K2O (P6_3/mmc, no. 194) by HSE06+D3 => volume of the unit cell (6 atoms) 106.8 Å³
CuAu5Al (Cmcm, no. 63) by r2SCAN => volume of the unit cell 473.2 Å³, number of atoms in the cell 28, volume per atom 16.90 Å³
Hf2InC MAX phase by PET-OMat-S (machine-learned potential) => unit-cell volume 142.2 Å³, number of formula units Z 2
In4BiS3 (I4/mmm, no. 139) by HSE06 => cell volume 393.4 Å³, number of atoms in the cell 16, volume per atom 24.59 Å³
TiW2RuN2 (Imm2, no. 44) by r2SCAN+SOC => cell volume 141.7 Å³, number of formula units Z 2
Y2Sc5Cl10 (Cm, no. 8) by r2SCAN => volume of the unit cell (34 atoms) 893.2 Å³
Rb2LiIrI4Br2 (C2/m, no. 12) by PBEsol => unit cell volume 681.8 Å³, number of atoms in the cell 20
V3Co4Zn (R-3m) by PBEsol => cell volume (hexagonal axes) 275.8 Å³, number of atoms in the cell 24